We ran r2SCAN with HSE06 band edges on a Mn substitutional on Pb in Na4O4Pb [P-1, No. 2] (remark: further charges may be stable) and found that its zero-phonon line for electron capture in charge state +2 is 2.51 eV, its lattice relaxation energy for electron capture by the +2 charge state is 0.94 eV, its ⟨ħω⟩ (e⁻ capture, initial q = +2) is 77 meV, its lower-bound estimate of the Huang–Rhys parameter S for electron trapping in charge state +2 is 12.2 and its peak photon energy emitted if electron capture by the +2 charge state is radiative is 1.58 eV.
We ran r2SCAN+rVV10 with HSE06 band edges on Sb on the In site in ClInS4Sb2 [C2/m, No. 12] (remark: further charges may be stable) and found that its zero-phonon line for electron capture in charge state +2 is 1.60 eV, its lattice relaxation energy for electron capture by the +2 charge state is 0.64 eV, its ⟨ħω⟩ (e⁻ capture, initial q = +2) is 30 meV, its lower-bound estimate of the Huang–Rhys parameter S for electron trapping in charge state +2 is 21.4, its classical electron capture barrier for charge state +2 is 0.36 eV and its peak photon energy emitted if electron capture by the +2 charge state is radiative is 0.96 eV.
When Si on Sb's site in BaBiSbO6 [P-31c] is calculated with r2SCAN with HSE06 band edges (remark: further charges may be stable), the zero-phonon line for electron capture in charge state 0 is 1.43 eV, the lattice relaxation energy for electron capture by the 0 charge state is 1.06 eV, the ⟨ħω⟩ (e⁻ capture, initial q = 0) is 55 meV, the lower-bound estimate of the Huang–Rhys parameter S for electron trapping in charge state 0 is 19.3 and the classical electron capture barrier for charge state 0 is 0.03 eV.
We ran r2SCAN with HSE06 band edges on an Al substitutional on Ge in Ge2O6Ti [C2/c, No. 15] and found that its zero-phonon line for electron capture in charge state 0 is 3.50 eV, its lattice relaxation energy for electron capture by the 0 charge state is 1.42 eV, its ⟨ħω⟩ (e⁻ capture, initial q = 0) is 58 meV, its lower-bound estimate of the Huang–Rhys parameter S for electron trapping in charge state 0 is 24.4, its classical electron capture barrier for charge state 0 is 0.77 eV and its peak photon energy emitted if electron capture by the 0 charge state is radiative is 2.09 eV.
We ran r2SCAN with HSE06 band edges on B on C's site in Al4C2SeS [I-4] (site 2c at 0 0.5 0.25) and found that its E_ZPL (hole capture, initial charge -1) is 1.39 eV, its dFC (hole capture, initial charge state -1) is 0.40 eV, its average phonon energy ⟨ħω⟩ for hole trapping at a defect of charge -1 is 50 meV, its lower bound on the Huang–Rhys factor S for hole capture in charge state -1 is 8.0, its classical activation barrier to radiationless hole capture at a centre of charge -1 is 0.62 eV and its PL peak position for radiative hole capture by the -1 charge state is 0.99 eV.
When a W substitutional on Al in AlN is calculated with r2SCAN with HSE06 band edges, the zero-phonon line for electron capture in charge state +2 is 3.25 eV, the lattice relaxation energy for electron capture by the +2 charge state is 0.77 eV, the ⟨ħω⟩ (e⁻ capture, initial q = +2) is 97 meV, the lower-bound estimate of the Huang–Rhys parameter S for electron trapping in charge state +2 is 8.0, the classical electron capture barrier for charge state +2 is 1.99 eV and the peak photon energy emitted if electron capture by the +2 charge state is radiative is 2.48 eV.
When a N substitutional on O in BNa2O3Rb [Pmmn, No. 59] (site 4f at 0.54 0.25 0.66) is calculated with r2SCAN with HSE06 band edges (remark: further charges may be stable), the E_ZPL (hole capture, initial charge -1) is 3.15 eV, the dFC (hole capture, initial charge state -1) is 0.97 eV, the average phonon energy ⟨ħω⟩ for hole trapping at a defect of charge -1 is 89 meV, the lower bound on the Huang–Rhys factor S for hole capture in charge state -1 is 10.8 and the PL peak position for radiative hole capture by the -1 charge state is 2.18 eV.
We ran r2SCAN+rVV10 with HSE06 band edges on Se on Br's site in BaThBr6 [Pmma] (site 4i at 0.07 0 0.86) and found that its zero-phonon line for electron capture in charge state 0 is 2.34 eV, its lattice relaxation energy for electron capture by the 0 charge state is 0.78 eV, its ⟨ħω⟩ (e⁻ capture, initial q = 0) is 16 meV, its lower-bound estimate of the Huang–Rhys parameter S for electron trapping in charge state 0 is 49.8, its classical electron capture barrier for charge state 0 is 0.78 eV and its peak photon energy emitted if electron capture by the 0 charge state is radiative is 1.56 eV.
When Mn on Cd's site in Cd3O2S [Cc] (site 4a at 0.06 0.23 0.51) is calculated with r2SCAN with HSE06 band edges, the zero-phonon line for electron capture in charge state +2 is 0.70 eV, the lattice relaxation energy for electron capture by the +2 charge state is 0.82 eV, the ⟨ħω⟩ (e⁻ capture, initial q = +2) is 51 meV and the classical electron capture barrier for charge state +2 is 0.00 eV.
When Al vacancy in AgHg2AlTe4 [I-42m] is calculated with r2SCAN+rVV10 with HSE06 band edges, the zero-phonon line for electron capture in charge state -1 is 0.59 eV, the lattice relaxation energy for electron capture by the -1 charge state is 1.16 eV, the ⟨ħω⟩ (e⁻ capture, initial q = -1) is 10 meV, the lower-bound estimate of the Huang–Rhys parameter S for electron trapping in charge state -1 is 122.0 and the classical electron capture barrier for charge state -1 is 0.07 eV.
When Fe on Zn's site in Cd2ZnSe3 [Imm2] is calculated with r2SCAN+rVV10 with HSE06 band edges, the zero-phonon line for electron capture in charge state +1 is 0.95 eV, the lattice relaxation energy for electron capture by the +1 charge state is 0.21 eV, the ⟨ħω⟩ (e⁻ capture, initial q = +1) is 23 meV, the lower-bound estimate of the Huang–Rhys parameter S for electron trapping in charge state +1 is 9.4, the classical electron capture barrier for charge state +1 is 0.65 eV and the peak photon energy emitted if electron capture by the +1 charge state is radiative is 0.74 eV.
We ran r2SCAN+rVV10 with HSE06 band edges on the Pb self-interstitial in beta-OPb (remark: further charges may be stable) and found that its E_ZPL (hole capture, initial charge +1) is 2.05 eV, its dFC (hole capture, initial charge state +1) is 0.50 eV, its PL peak position for radiative hole capture by the +1 charge state is 1.55 eV and its emission bandwidth at 300 K for hole capture by a center of charge +1 is 0.40 eV.
When an O monovacancy in AlLaO3 [Cmcm, No. 63] (site 8f at 0 0.31 0.09) is calculated with r2SCAN with HSE06 band edges, the zero-phonon line for electron capture in charge state +2 is 3.39 eV, the lattice relaxation energy for electron capture by the +2 charge state is 1.49 eV, the ⟨ħω⟩ (e⁻ capture, initial q = +2) is 51 meV, the lower-bound estimate of the Huang–Rhys parameter S for electron trapping in charge state +2 is 29.1, the classical electron capture barrier for charge state +2 is 0.61 eV and the peak photon energy emitted if electron capture by the +2 charge state is radiative is 1.90 eV.
When a W substitutional on Sb in BiO9Sb3 [P2_1/m, No. 11] (site 2a at 0 0 0) is calculated with r2SCAN with HSE06 band edges (remark: further charges may be stable), the E_ZPL (hole capture, initial charge 0) is 3.07 eV, the dFC (hole capture, initial charge state 0) is 0.74 eV, the average phonon energy ⟨ħω⟩ for hole trapping at a defect of charge 0 is 83 meV, the lower bound on the Huang–Rhys factor S for hole capture in charge state 0 is 8.9, the classical activation barrier to radiationless hole capture at a centre of charge 0 is 1.85 eV and the PL peak position for radiative hole capture by the 0 charge state is 2.34 eV.
We ran r2SCAN with HSE06 band edges on interstitial O in α-Si3N4 [P31c] and found that its zero-phonon line for electron capture in charge state 0 is 3.28 eV and its lattice relaxation energy for electron capture by the 0 charge state is 3.64 eV.
We ran DD-RSH-CAM on interstitial Mg in B-Ta2O5 [C2/c] (remark: further charges may be stable) and found that its E_ZPL (hole capture, initial charge +1) is 4.99 eV, its dFC (hole capture, initial charge state +1) is 0.78 eV, its average phonon energy ⟨ħω⟩ for hole trapping at a defect of charge +1 is 92 meV, its lower bound on the Huang–Rhys factor S for hole capture in charge state +1 is 8.5, its classical activation barrier to radiationless hole capture at a centre of charge +1 is 5.69 eV and its PL peak position for radiative hole capture by the +1 charge state is 4.21 eV.
When S on the Cd site in zinc blende CdS is calculated with DFT-HSE06 (remark: further charges may be stable), the zero-phonon line for electron capture in charge state +1 is 1.19 eV, the lattice relaxation energy for electron capture by the +1 charge state is 0.42 eV, the ⟨ħω⟩ (e⁻ capture, initial q = +1) is 27 meV, the classical electron capture barrier for charge state +1 is 0.36 eV, the peak photon energy emitted if electron capture by the +1 charge state is radiative is 0.77 eV and the PL band width W(300 K) for electron capture by the +1 state is 0.36 eV.
We ran r2SCAN with HSE06 band edges on a Nb monovacancy in LaNb7O12 [P2_1/c, No. 14] (site 4e at 0.16 0.13 0.62) and found that its E_ZPL (hole capture, initial charge -2) is 0.84 eV, its dFC (hole capture, initial charge state -2) is 0.26 eV, its average phonon energy ⟨ħω⟩ for hole trapping at a defect of charge -2 is 52 meV, its lower bound on the Huang–Rhys factor S for hole capture in charge state -2 is 4.9, its classical activation barrier to radiationless hole capture at a centre of charge -2 is 0.33 eV and its PL peak position for radiative hole capture by the -2 charge state is 0.58 eV.
We ran r2SCAN with HSE06 band edges on Zn on the W site in O4WZn2 [C2/c, No. 15] (remark: further charges may be stable) and found that its E_ZPL (hole capture, initial charge -2) is 1.19 eV, its dFC (hole capture, initial charge state -2) is 0.36 eV, its average phonon energy ⟨ħω⟩ for hole trapping at a defect of charge -2 is 39 meV, its lower bound on the Huang–Rhys factor S for hole capture in charge state -2 is 9.2, its classical activation barrier to radiationless hole capture at a centre of charge -2 is 0.48 eV and its PL peak position for radiative hole capture by the -2 charge state is 0.83 eV.
We ran r2SCAN with HSE06 band edges on a N substitutional on O in BBrO3Pb2 [P321, No. 150] and found that its zero-phonon line for electron capture in charge state 0 is 2.74 eV, its lattice relaxation energy for electron capture by the 0 charge state is 0.96 eV, its ⟨ħω⟩ (e⁻ capture, initial q = 0) is 62 meV, its classical electron capture barrier for charge state 0 is 0.82 eV, its peak photon energy emitted if electron capture by the 0 charge state is radiative is 1.78 eV and its PL band width W(300 K) for electron capture by the 0 state is 0.63 eV.
We ran r2SCAN with HSE06 band edges on a K substitutional on Ba in B6Ba2MgO12 [R-3, No. 148] (remark: further charges may be stable) and found that its zero-phonon line for electron capture in charge state 0 is 5.52 eV, its lattice relaxation energy for electron capture by the 0 charge state is 1.32 eV, its ⟨ħω⟩ (e⁻ capture, initial q = 0) is 112 meV, its classical electron capture barrier for charge state 0 is 3.34 eV, its peak photon energy emitted if electron capture by the 0 charge state is radiative is 4.20 eV and its PL band width W(300 K) for electron capture by the 0 state is 0.92 eV.
When a H interstitial defect in F2O3Te2 [P-1, No. 2] is calculated with r2SCAN+rVV10 with HSE06 band edges, the E_ZPL (hole capture, initial charge 0) is 3.35 eV, the dFC (hole capture, initial charge state 0) is 1.93 eV, the average phonon energy ⟨ħω⟩ for hole trapping at a defect of charge 0 is 41 meV, the lower bound on the Huang–Rhys factor S for hole capture in charge state 0 is 47.0, the classical activation barrier to radiationless hole capture at a centre of charge 0 is 0.26 eV and the PL peak position for radiative hole capture by the 0 charge state is 1.42 eV.
We ran r2SCAN with HSE06 band edges on N on Si's site in orthorhombic MgSiN2 [Pna21] and found that its E_ZPL (hole capture, initial charge -1) is 2.86 eV, its dFC (hole capture, initial charge state -1) is 1.01 eV, its average phonon energy ⟨ħω⟩ for hole trapping at a defect of charge -1 is 67 meV, its lower bound on the Huang–Rhys factor S for hole capture in charge state -1 is 14.9, its classical activation barrier to radiationless hole capture at a centre of charge -1 is 0.85 eV and its PL peak position for radiative hole capture by the -1 charge state is 1.85 eV.
When a Bi monovacancy in BiGaO6Te [P312, No. 149] is calculated with r2SCAN with HSE06 band edges, the zero-phonon line for electron capture in charge state -2 is 2.86 eV, the lattice relaxation energy for electron capture by the -2 charge state is 1.24 eV, the ⟨ħω⟩ (e⁻ capture, initial q = -2) is 61 meV, the lower-bound estimate of the Huang–Rhys parameter S for electron trapping in charge state -2 is 20.3, the classical electron capture barrier for charge state -2 is 0.52 eV and the peak photon energy emitted if electron capture by the -2 charge state is radiative is 1.61 eV.